Simulation summary

Crystal; Space group; Theory; Remark; Result
lithium magnesium hydride (Li3MgH5); P4/mbm, tetragonal; r²SCAN; -; "unit-cell volume 178.6 Å³; number of formula units Z 2"
intermetallic Ti2Pt2Cu; P4/mbm, tetragonal; r²SCAN; -; "volume of the conventional unit cell 158.9 Å³; number of formula units Z 2; volume per atom 15.89 Å³"
cubic lithium sulfide; -; PBE+D4; -; unit cell volume (12 atoms) 179.2 Å³
AgPdAuO4; P2/m; r²SCAN; -; "unit-cell volume 110.2 Å³; number of atoms in the cell 7"
Ag3Sn2Si3P6; I-43m; r²SCAN; -; "unit cell volume 1127 Å³; number of atoms in the cell 56; volume per atom 20.13 Å³"
osmium tantalum silicide (Os2TaSi); Fm-3m, cubic; r²SCAN; -; "unit cell volume (Z = 4) 231.4 Å³; volume per atom 14.46 Å³"
gallium aluminum oxide (GaAlO3); Pna2_1, orthorhombic; r²SCAN+rVV10; -; unit cell volume (Z = 8) 382.0 Å³
Al2In2P2AsSb; P1, triclinic; r²SCAN; -; "unit cell volume 204.8 Å³; number of formula units Z 1"
gold gallium telluride (AuGaTe2); P1, triclinic; HISS; doubtful: it relaxed to a cell whose proportions differ from the given one's by over 8%; "conventional cell volume 248.7 Å³; number of atoms in the cell 8; volume per atom 31.08 Å³"
KNiGaF6; P312; r²SCAN+U; -; cell volume (Z = 1) 134.3 Å³
NiMn; P-6m2; MACE-MPA-0 (machine-learned potential); -; "cell volume 21.94 Å³; number of atoms in the cell 2"
GdCoSi; P4/nmm; r²SCAN; -; "unit cell volume 105.2 Å³; number of formula units Z 2"
calcium iridium boride (CaIrB); Pnma, orthorhombic; r²SCAN; -; volume of the conventional unit cell (12 atoms) 224.8 Å³
Cu2HfO4; P21/c; r²SCAN; -; "volume of the unit cell 624.4 Å³; number of formula units Z 8"
Hf3Si3N8; R3, rhombohedral; PBEsol; -; "unit cell volume (hexagonal axes) 485.3 Å³; number of atoms in the cell 42"
Ge5SiN8; F-43m, cubic; r²SCAN; -; "volume of the conventional unit cell 539.9 Å³; number of atoms in the cell 56"
potassium thallium silver bromide (KTlAgBr6); C2, monoclinic; r²SCAN+rVV10; -; "conventional cell volume 598.9 Å³; number of atoms in the cell 18"
lead zinc tin telluride (Pb2ZnSnTe4); P4/mmm, tetragonal; vdW-DF-cx; -; unit cell volume (8 atoms) 251.6 Å³
Sc4Mg3Ag3; P63/mmc; r²SCAN; -; "cell volume V 423.6 Å³; number of atoms in the cell 20; volume per atom 21.18 Å³"
yttrium gallium nitride (Y2Ga5N7); R-3m, rhombohedral; PBEsol; -; cell volume (hexagonal axes, Z = 3) 454.0 Å³
intermetallic Lu2IrPd; I4/mmm, tetragonal; r²SCAN; -; volume of the conventional unit cell (Z = 4) 306.2 Å³
intermetallic Sc5Pt4Ga; P4/mmm, tetragonal; PBEsol; -; volume of the conventional unit cell (10 atoms) 175.1 Å³
double perovskite Ca2AlNbO6; -; PBE; -; "unit cell volume (Z = 2) 226.6 Å³; volume per atom 11.33 Å³"
aluminum indium tungsten oxide (AlInWO6); P312, trigonal; BEEF-vdW; -; unit cell volume (Z = 1) 98.15 Å³